## CdZn2HgTe4 in Pm
DFT-r2SCAN results
cell volume V: 254.1 Å³
number of atoms in the cell: 8

## AlIn3P4 in P-4m2
PET-OMat-S (machine-learned potential) results
unit cell volume: 199.0 Å³
number of atoms in the cell: 8

## HgLiCsTe2 in I-4m2
DFT-PBEsol results
volume of the conventional unit cell: 325.8 Å³
number of atoms in the cell: 10
volume per atom: 32.58 Å³

## MgLiCl2Br in P21/m
DFT-PBEsol results
conventional cell volume: 219.7 Å³
number of atoms in the cell: 10

## half-Heusler NiErSb in F-43m
r²SCAN+rVV10 results
volume of the conventional unit cell: 243.6 Å³
number of atoms in the cell: 12
volume per atom: 20.30 Å³

## HfZr3Si8 in P-1
DFT-PBEsol results
unit cell volume (24 atoms): 388.8 Å³

## GaMn in P213
DFT-PBEsol results
conventional cell volume (Z = 4): 103.8 Å³
volume per atom: 12.97 Å³

## Na2CdSnS4 in I-42m
DFT-PBEsol results
volume of the conventional unit cell (Z = 2): 347.3 Å³

## AlInN2 in Cm
DFT-r2SCAN results
conventional cell volume: 308.2 Å³
number of formula units Z: 6
volume per atom: 12.84 Å³

## Y2ZnIn in P4/mmm
PET-MAD-S 1.6 (machine-learned potential) results
unit cell volume (4 atoms): 98.29 Å³

## Sn4CuMnSc2 in Amm2
DFT-PBEsol results
unit cell volume (Z = 2): 316.2 Å³

## YCoC2H in Amm2
DFT-PBE results
cell volume V (10 atoms): 99.00 Å³

## Sb3SeBr7 in P3m1
r²SCAN+rVV10 results
unit cell volume (11 atoms): 354.6 Å³

## Zr3TaC4 in Pm-3m
MACE-MPA-0 (machine-learned potential) results
unit cell volume: 100.8 Å³
number of formula units Z: 1

## WZ gallium arsenide
r²SCAN+D3(BJ) results
volume of the unit cell (Z = 2): 90.30 Å³
volume per atom: 22.58 Å³

## GaBP2 in P3m1
DFT-r2SCAN results
unit-cell volume: 126.2 Å³
number of atoms in the cell: 8